DFT results

| Compound | Space group | System | Method | Remark | Result |
|---|---|---|---|---|---|
| Y2 Zn17 | R3̄m, #166 | - | r²SCAN | - | a-axis resistivity at 300 K 17 μΩ cm; ρ (I ∥ c) at 300 K 15 μΩ cm |
| α-CaAlF5 | C2/c | O on F's site, site 4e at 0 0.06 0.25 | r2SCAN with HSE06 band edges | - | unpaired electron count at charge +1 0.00; unpaired electron count at charge 0 1; unpaired electron count at charge -1 0.00 |
| Sn substituting for Si at the Ti₅Si₃(0001)/Si(111) interface | - | 0.65×10¹⁴ atoms/cm² | r²SCAN | another sort of site lies lower; the contact is strongly strained; an idealized interface; this method failed its lab check | ΔE_seg (bulk Si → interface) -0.58 eV; impurity segregation energy (interface minus bulk Ti₅Si₃) -0.96 eV |
| Al1 In1 O3 | Pnma, #62 | - | r²SCAN | - | root mean square displacement (RMSD) of In along the crystallographic a axis at 298 K 0.057 angstrom; rms vibrational amplitude of In in the b direction at 298 K 0.070 angstrom; rms displacement of In along c at 298 K 0.059 angstrom; root mean square displacement (RMSD) of Al along the crystallographic a axis at 298 K 0.057 angstrom; rms vibrational amplitude of Al in the b direction at 298 K 0.059 angstrom; rms displacement of Al along c at 298 K 0.057 angstrom |
| Co7 K5 O12 | P1, #1 | - | r2SCAN+U | - | highest magnetic moment on any atom 2.76 Bohr magnetons; magnetic polarization J 0.07 T; energy of the lowest non-ferromagnetic order relative to the ferromagnetic state -203.9 meV per magnetic atom |
| Cl1 I2 Pb1 Tl1 | Cmcm, #63 | - | r2SCAN shifted to the HSE06 gap+SOC | - | refractive index n along [100] at λ = 589 nm 2.95; nb(589 nm) 2.83; refractive index at 589 nm for light polarized along c 2.52 |
| YF3 | - | Na migration by the interstitial mechanism, orthorhombic, charge +1 | HSE | this method missed its lab check | energy barrier to migration along [0 1 0] 1.18 eV |
| In4 Zn1 | I4/mmm, #139 | - | r²SCAN | - | ρλ along the worst axis 8.63 ×10⁻¹⁶ Ω m² |
| Ta3W6NbCo2 | Immm | - | PET-OMat-S (machine-learned potential) | - | lowest zone-center optical phonon frequency (negative if imaginary) 97.05 1/cm |
| Ba5Mo2N7 | P-1 | (010) surface, ending in Ba over N | r²SCAN | The ionisation energy lies outside the usual range, so it may be wrong | Ba surface-atom displacement along the outward normal, referenced to the slab center -0.20 angstrom |
| Cu2WO4 | P-1 | - | r²SCAN | - | hole effective mass at 13° from [11̄0] 5.5 m_0; hole eff. mass (20° from ab-plane normal) 11 m_0; hole effective mass at 28° from [110] 24 m_0 |
| CoNi7 | P-6m2 | - | r²SCAN | - | optical absorption per unit volume of a small spherical particle in water between 400 and 700 nm 13 μm²/μm³; optical absorption per unit volume of a small spherical particle in water between 700 and 1350 nm 3.4 μm²/μm³ |